DFT results

Calculations on MnFeSi2 [P21] with r2SCAN, quasi-harmonic to first order yield a mean linear thermal expansion coefficient at room temperature from r2SCAN of 10.8 10⁻⁶/K, an average linear thermal expansion coefficient from 300 to 1000 K calculated with r2SCAN of 12.1 10⁻⁶/K, a r2SCAN-calculated mean Grüneisen constant at room temperature of 1.83 and a (∂P/∂T)_V at room temperature (r2SCAN) of 5.83 MPa/K.